r2SCAN run on barium nickel plutonium sulfide BaNiPu2S4 in No. 63 finished: energy above the hull (EAH) = 36 meV per atom, cohesive energy = 5.08 eV per atom, electronic DOS g(EF) = 0.11 per eV per atom, bare linear specific-heat coefficient γb = 2.16 mJ/(mol K²), ρ = 7.28 g/cm^3, SOC-corrected formation energy = -1.928 eV per atom
r²SCAN+rVV10 run on thallium samarium sulfide TlSmS2 in No. 166 finished: heat capacity at constant volume (50 K) = 40.8 J/(mol K), heat capacity at constant volume (100 K) = 69.2 J/(mol K), heat capacity at constant volume (200 K) = 89.6 J/(mol K), heat capacity at constant volume (298 K) = 94.8 J/(mol K), heat capacity at constant volume (600 K) = 98.4 J/(mol K), heat capacity at constant volume (1000 K) = 99.2 J/(mol K)
r2SCAN run on GaCa2SbO6 in No. 14 finished: heat capacity at constant volume (50 K) = 20 J/(mol K), heat capacity at constant volume (100 K) = 75 J/(mol K), heat capacity at constant volume (200 K) = 154 J/(mol K), heat capacity at constant volume (298 K) = 193 J/(mol K), heat capacity at constant volume (600 K) = 232 J/(mol K), heat capacity at constant volume (1000 K) = 243 J/(mol K)
harmonic phonons in HSE06 (with PBEsol+U's Born charges) run on pyrochlore Lu2V2O7 in Fd-3m finished: first phononic band gap edge ratio ω_top/ω_bottom from HSE06 (1 when there is no gap) = 1.07, vibrational zero-point energy (ZPE) with the HSE06 hybrid functional = 62.9 meV per atom, vibrational contribution to the entropy at T = 298 K at the HSE06 level = 242 J/(mol K), harmonic vibrational specific heat Cv at T = 298 K calculated with HSE06 = 213 J/(mol K)
PBEsol+DMFT run on titanium indium nitride TiIn3N4 in No. 6 finished: γ = 11.624 mJ/(mol K²)
r2SCAN run on platinum rhodium oxide PtRhO2 in No. 166 finished: energy above the hull (EAH) = 4 meV per atom, cohesive energy = 4.91 eV per atom, electronic DOS g(EF) = 0.09 per eV per atom, bare linear specific-heat coefficient γb = 0.88 mJ/(mol K²), ρ = 11.54 g/cm^3, SOC-corrected formation energy = -0.710 eV per atom
r2SCAN run on magnesium lanthanum silver phosphide MgLaAgP2 in No. 156 finished: S_298.15 = 160.50 J/(mol K)
PET-OMAD-S (machine-learned potential) run on indium gallium aluminum nitride InGaAl2N4 in No. 8 finished: softest optical mode frequency at q = 0 (negative if unstable) = 117.8 cm⁻¹, average linear CTE at room temperature = 3.240 10⁻⁶/K, Grüneisen constant γ at room temperature = 0.700, isobaric heat capacity Cp at room temperature = 138.96 J/(mol K), S_298.15 = 124.40 J/(mol K)
harmonic phonons in HSE06 (as a correction to r²SCAN's) run on Sr6PbO8 in Fm-3m finished: vibrational contribution to the entropy at T = 298 K at the HSE06 level = 398 J/(mol K), harmonic vibrational specific heat Cv at T = 298 K calculated with HSE06 = 328 J/(mol K), first phononic band gap edge ratio ω_top/ω_bottom from HSE06 (1 when there is no gap) = 1, maximum HSE06 phonon frequency at Γ (no NAC) = 477 cm⁻¹, largest imaginary phonon frequency (HSE06, given as negative, 0 if none) = 0 cm⁻¹, minimum Γ-point optical mode frequency with the HSE06 hybrid functional (imaginary modes negative) = 72 cm⁻¹
r2SCAN run on scandium copper phosphide ScCu2P2 in No. 164 finished: energy above the hull (EAH) = 0.0 meV per atom, cohesive energy = 4.49 eV per atom, electronic DOS g(EF) = 0.40 per eV per atom, bare linear specific-heat coefficient γb = 4.75 mJ/(mol K²), ρ = 5.05 g/cm^3
r2SCAN run on hafnium titanium tantalum nitride HfTi4Ta3N8 in No. 166 finished: energy above the hull (EAH) = 130 meV per atom, cohesive energy = 7.05 eV per atom, electronic DOS g(EF) = 0.44 per eV per atom, bare linear specific-heat coefficient γb = 16.5 mJ/(mol K²), ρ = 10.43 g/cm^3, SOC-corrected formation energy = -1.587 eV per atom
r²SCAN+U run on SrCo3C4O12 in No. 146 finished: heat capacity at constant volume (50 K) = 56 J/(mol K), heat capacity at constant volume (100 K) = 150 J/(mol K), heat capacity at constant volume (200 K) = 256 J/(mol K), heat capacity at constant volume (298 K) = 314 J/(mol K), heat capacity at constant volume (600 K) = 414 J/(mol K), heat capacity at constant volume (1000 K) = 460 J/(mol K)
r2SCAN run on ZnRaAsF in No. 129 finished: heat capacity at constant volume (50 K) = 38.8 J/(mol K), heat capacity at constant volume (100 K) = 71.2 J/(mol K), heat capacity at constant volume (200 K) = 90.4 J/(mol K), heat capacity at constant volume (298 K) = 95.2 J/(mol K), heat capacity at constant volume (600 K) = 98.8 J/(mol K), heat capacity at constant volume (1000 K) = 99.2 J/(mol K)
PBEsol+DMFT run on YLaNi4Ga2 in P-6m2 finished: γ = 15.344 mJ/(mol K²)
r2SCAN run on YMnNi4 in F-43m finished: energy above the hull (EAH) = 15 meV per atom, cohesive energy = 4.64 eV per atom, electronic DOS g(EF) = 0.82 per eV per atom, bare linear specific-heat coefficient γb = 11.58 mJ/(mol K²), ρ = 7.70 g/cm^3
r2SCAN run on Ti-Ru-Ir-Al compound TiRuIrAl in No. 216 finished: S_vib(50 K) = 4.4 J/(mol K), S_vib(100 K) = 23.6 J/(mol K), S_vib(200 K) = 67.2 J/(mol K), S_vib(298 K) = 100.8 J/(mol K), S_vib(600 K) = 166.0 J/(mol K), S_vib(1000 K) = 216.0 J/(mol K)
r2SCAN run on V3Ir7 in C2/m finished: energy above the hull (EAH) = 48 meV per atom, cohesive energy = 6.90 eV per atom, electronic DOS g(EF) = 0.68 per eV per atom, bare linear specific-heat coefficient γb = 16.1 mJ/(mol K²), ρ = 18 g/cm^3, SOC-corrected formation energy = -0.515 eV per atom
r2SCAN run on Sc6Cu2O in P21/c finished: energy above the hull (EAH) = 20 meV per atom, cohesive energy = 4.74 eV per atom, electronic DOS g(EF) = 0.13 per eV per atom, bare linear specific-heat coefficient γb = 2.70 mJ/(mol K²), ρ = 4.19 g/cm^3
r2SCAN run on Zr-Pd-Zn compound ZrPd2Zn2 in No. 12 finished: energy above the hull (EAH) = 55 meV per atom, cohesive energy = 3.92 eV per atom, electronic DOS g(EF) = 0.42 per eV per atom, bare linear specific-heat coefficient γb = 5.00 mJ/(mol K²), ρ = 9.21 g/cm^3
PBEsol run on cubic strontium fluoride (SrF2), initial structure: Pnma finished: average linear CTE at room temperature = 18.05 10⁻⁶/K, Grüneisen constant γ at room temperature = 1.700, isobaric heat capacity Cp at room temperature = 69.84 J/(mol K); vs lab value: linear thermal expansion coefficient = 18.4 10⁻⁶/K (fluorite, 300 K), Grüneisen parameter = 1.62 (298 K, from thermal expansion, thermal and elastic data), heat capacity = 69.9 J/(mol K) (polycrystal, cast)
PBEsol+DMFT run on zirconium vanadium nitride ZrV2N in No. 65 finished: γ = 12.600 mJ/(mol K²)
PBEsol+DMFT run on Co-Pt-Ni-Al compound Co2Pt2NiAl in No. 12, (010)-oriented surface, 3.7 Å thick finished: γ = 189.84 mJ/(mol K²)
PBEsol+DMFT run on Ca4Cu2S3O3 in C2 (remark: doubtful: the run may have ended in a false, metastable or unconverged electronic or spin state) finished: γ = 0.62 mJ/(mol K²)
r²SCAN+rVV10 run on amorphous Si50Y32Al18 oxide (remark: a learned potential made the glass) finished: S_vib at room temperature = 1.94 k_B per atom, zero-point energy (ZPE) = 89.2 meV per atom
r2SCAN run on La-Mg-Ni compound La12MgNi6 in No. 204 finished: energy above the hull (EAH) = 0.0 meV per atom, cohesive energy = 4.27 eV per atom, electronic DOS g(EF) = 0.97 per eV per atom, bare linear specific-heat coefficient γb = 43.7 mJ/(mol K²), ρ = 6.29 g/cm^3
r2SCAN run on sodium tellurite (Na2TeO3) in No. 14 finished: S_vib(50 K) = 12.6 J/(mol K), S_vib(100 K) = 45.0 J/(mol K), S_vib(200 K) = 106.2 J/(mol K), S_vib(298 K) = 152.4 J/(mol K), S_vib(600 K) = 246.6 J/(mol K), S_vib(1000 K) = 320.4 J/(mol K)
r²SCAN, harmonic run on strontium gallium nitride Sr3GaN3 in No. 176 finished: first phonon band gap edge ratio from r2SCAN (upper/lower, 1 when there is no gap) = 1.07, ZPVE (r²SCAN) = 47.9 meV per atom, vib. entropy (298 K, r2SCAN) = 186.2 J/(mol K)
r2SCAN run on Zr-Ga compound Zr2Ga3 in No. 43 finished: S_vib(50 K) = 12.5 J/(mol K), S_vib(100 K) = 52.0 J/(mol K), S_vib(200 K) = 120.0 J/(mol K), S_vib(298 K) = 165.5 J/(mol K), S_vib(600 K) = 250.5 J/(mol K), S_vib(1000 K) = 313.5 J/(mol K)
r2SCAN run on titanium manganese arsenide TiMnAs2 in No. 164 finished: energy above the hull (EAH) = 0.0 meV per atom, cohesive energy = 4.19 eV per atom, electronic DOS g(EF) = 0.43 per eV per atom, bare linear specific-heat coefficient γb = 4.04 mJ/(mol K²), ρ = 6.02 g/cm^3
PBEsol run on c-boron phosphide (BP) finished: average linear CTE at room temperature = 2.885 10⁻⁶/K, Grüneisen constant γ at room temperature = 0.696, isobaric heat capacity Cp at room temperature = 29.38 J/(mol K), S_298.15 = 19.814 J/(mol K); vs lab value: linear thermal expansion coefficient = 3.65 10⁻⁶/K (zincblende), heat capacity = 30.25 J/(mol K) (zincblende, 298.15 K), standard entropy = 27 J/(mol K)
r²SCAN, harmonic run on lakargiite (calcium zirconate) (CaZrO3) finished: first phonon band gap edge ratio from r2SCAN (upper/lower, 1 when there is no gap) = 1.29, ZPVE (r²SCAN) = 60.3 meV per atom, vib. entropy (298 K, r2SCAN) = 101.5 J/(mol K); vs lab value: standard entropy = 100 J/(mol K) (orthorhombic)
r2SCAN run on Mg5ZnGa6 in Immm finished: energy above the hull (EAH) = 70 meV per atom, cohesive energy = 2.35 eV per atom, electronic DOS g(EF) = 0.32 per eV per atom, bare linear specific-heat coefficient γb = 9.2 mJ/(mol K²), ρ = 4.66 g/cm^3